Q: What does GGA-PBE give for ScH3O3 (No. 176)?
A: The unit cell volume (14 atoms) is 116.4 Å³.

Q: What does GGA-PBEsol give for CdAlF6 (No. 148)?
A: The volume of the unit cell (hexagonal axes, 24 atoms) is 307.1 Å³.

Q: What does r²SCAN+rVV10 give for Rb3BiSe3 (P213)?
A: The cell volume V (28 atoms) is 1024 Å³.

Task: estimate the r²SCAN+rVV10 result for CuAl2SbO6 (No. 2).
Answer: unit cell volume (Z = 8) 832.0 Å³

Q: What does SevenNet-0 (machine-learned potential) give for Ba3Sr3As2PBr3 (No. 8)?
A: The unit cell volume is 850.3 Å³ and the number of formula units Z is 2.

Task: estimate the r2SCAN meta-GGA result for Ga4Al3N3Sb4 (No. 160).
Answer: unit cell volume (hexagonal axes) 856.9 Å³, number of formula units Z 3 and volume per atom 20.40 Å³

Task: estimate the optB88-vdW+U result for MgZn3S3Se (P3m1).
Answer: conventional cell volume 167.7 Å³ and number of formula units Z 1

Task: estimate the r2SCAN meta-GGA result for LaY5Sc2 (No. 55).
Answer: unit cell volume 1020 Å³ and number of formula units Z 4

Q: What does GGA-PBEsol give for HfZrAl6 (I4mm)?
A: The cell volume (16 atoms) is 270.4 Å³.

Task: estimate the r2SCAN meta-GGA result for InGaN2 (No. 122).
Answer: conventional cell volume 214.1 Å³, number of formula units Z 4 and volume per atom 13.38 Å³

Task: estimate the HSEsol result for Hf2RuAl3 (No. 194).
Answer: unit cell volume (Z = 2) 196.7 Å³

Task: estimate the r2SCAN meta-GGA result for Cs2PdF3I (Amm2).
Answer: cell volume V 372.8 Å³ and number of atoms in the cell 14